First-principles data

When Hg₂SnSiP₄ [I4̄] is calculated with WC, the mean electron mass is 0.04 electron masses.